r²SCAN gives Rh3Te4 in C2/m a square root of the per-axis mean-square displacement (MSD) of Rh at 298 K of 0.089 angstrom and a square root of the per-axis mean-square displacement (MSD) of Te at 298 K of 0.084 angstrom.
r²SCAN predicts that CdCsO9P3 in Pnma has a square root of the per-axis mean-square displacement (MSD) of Cs at 298 K of 0.141 angstrom, a square root of the per-axis mean-square displacement (MSD) of Cd at 298 K of 0.095 angstrom, a square root of the per-axis mean-square displacement (MSD) of P at 298 K of 0.102 angstrom and a square root of the per-axis mean-square displacement (MSD) of O at 298 K of 0.137 angstrom.
r2SCAN+rVV10 gives Ba2MnSe5Zr in Cmc21 a square root of the per-axis mean-square displacement (MSD) of Ba at 298 K of 0.112 angstrom, a square root of the per-axis mean-square displacement (MSD) of Mn at 298 K of 0.124 angstrom, a square root of the per-axis mean-square displacement (MSD) of Zr at 298 K of 0.109 angstrom and a square root of the per-axis mean-square displacement (MSD) of Se at 298 K of 0.107 angstrom.
r²SCAN gives Cl2Eu7F12 in P-6 a square root of the per-axis mean-square displacement (MSD) of Eu at 298 K of 0.089 angstrom, a square root of the per-axis mean-square displacement (MSD) of Cl at 298 K of 0.105 angstrom and a square root of the per-axis mean-square displacement (MSD) of F at 298 K of 0.109 angstrom.